Calculated properties

Within DFT (r2SCAN), TiP4O12 (C2/c) is found to have a conventional cell volume (Z = 4) of 858.2 Å³. Within CHGNet 0.3.0 (machine-learned potential), NbSnO4 (P213) is found to have a conventional cell volume (24 atoms) of 420.4 Å³. Ti3NbC2N2 (Pmm2) was studied in DFT (PBEsol), where its conventional cell volume equals 82.23 Å³ and its number of atoms in the cell equals 8. GeHf2O6 (C222) was studied in MACE-MPA-0 (machine-learned potential), where its conventional cell volume equals 399.4 Å³ and its number of formula units Z equals 2. LaBiAl2O6 (P4/mmm) was studied in SevenNet-0 (machine-learned potential), where its conventional cell volume (Z = 1) equals 109.4 Å³ and its volume per atom equals 10.94 Å³. perovskite-type CdGeO3 was studied in hybrid DFT (HSE06), where its conventional cell volume equals 204.5 Å³, its number of atoms in the cell equals 20 and its volume per atom equals 10.22 Å³. Within r²SCAN+rVV10, BaLaInSe4 (P21) is found to have a conventional cell volume of 430.9 Å³ and a number of formula units Z of 2. Within DFT (PBEsol), A-type Lu2O3 (P-3m1) is found to have a conventional cell volume of 62.87 Å³, a number of atoms in the cell of 5 and a volume per atom of 12.57 Å³. Within r²SCAN+D3, pyrite-type OsSe2 is found to have a conventional cell volume of 210.7 Å³ and a number of atoms in the cell of 12. Pd16AgAu (C2/m) was studied in DFT (PBEsol), where its conventional cell volume (36 atoms) equals 531.4 Å³ and its volume per atom equals 14.76 Å³. Within DFT (PBEsol), Li3CdIn (R3m) is found to have a conventional cell volume (hexagonal axes) of 271.1 Å³ and a number of atoms in the cell of 15. Within PBE+D3(BJ), PbSnO2Te (I4mm) is found to have a conventional cell volume of 199.4 Å³, a number of atoms in the cell of 10 and a volume per atom of 19.94 Å³. C2H2N6 (P2_1/c) was studied in r²SCAN+rVV10, where its conventional cell volume (Z = 2) equals 187.0 Å³. Within rVV10, TiS3 (Cmcm) is found to have a conventional cell volume (Z = 4) of 309.2 Å³ and a volume per atom of 19.32 Å³. Y2Sc5GaN8 (C222) was studied in SCAN, where its conventional cell volume equals 386.1 Å³ and its number of atoms in the cell equals 32. Within SevenNet-0 (machine-learned potential), MgZnSiAl2 (I4mm) is found to have a conventional cell volume of 179.1 Å³ and a number of formula units Z of 2.